Compound & Symmetry & Theory & Result \\
\hline
BaSrIrCu & No. 160 & r2SCAN+rVV10 & N(EF) with SOC 0.41 per eV per atom \\
SrIr6Ge3Si & No. 187 & DFT-r2SCAN & N(EF) with SOC 0.32 per eV per atom \\
Ti12NbSn3 & Pmmm & DFT-r2SCAN & N(EF) with SOC 0.98 per eV per atom \\
LaMg2Ir & No. 63 & DFT-r2SCAN & N(EF) with SOC 0.70 per eV per atom; SOC-corrected cohesive energy 3.90 eV atom⁻¹ \\
Mg3Au4In4 & No. 71 & DFT-r2SCAN & N(EF) with SOC 0.34 per eV per atom \\
Ca4Au3As & No. 139 & DFT-r2SCAN & N(EF) with SOC 0.36 per eV per atom \\
Mg2Ni3Sn3 & No. 193 & DFT-r2SCAN & N(EF) with SOC 0.41 per eV per atom \\
Ta6FeGa2 & No. 189 & DFT-r2SCAN & N(EF) with SOC 0.46 per eV per atom \\
Sc4MgPtCu2 & No. 166 & DFT-r2SCAN & N(EF) with SOC 0.67 per eV per atom; SOC-corrected cohesive energy 4.31 eV atom⁻¹ \\
Th3Ni5 & No. 189 & DFT-r2SCAN & N(EF) with SOC 0.52 per eV per atom \\
Zr3Ta2Ge3 & P63/mcm & DFT-r2SCAN & N(EF) with SOC 0.50 per eV per atom \\
Sc4Pt5In & No. 123 & DFT-r2SCAN & N(EF) with SOC 0.41 per eV per atom \\
Zr6IrSn2 & P-62m & DFT-r2SCAN & N(EF) with SOC 0.92 per eV per atom \\
CaMg2BiN & No. 123 & DFT-r2SCAN & N(EF) with SOC 0.003 per eV per atom \\
Ba3NiAu & No. 12 & r2SCAN+rVV10 & N(EF) with SOC 0.79 per eV per atom \\
MgAu6Zn2 & No. 164 & DFT-r2SCAN & N(EF) with SOC 0.27 per eV per atom \\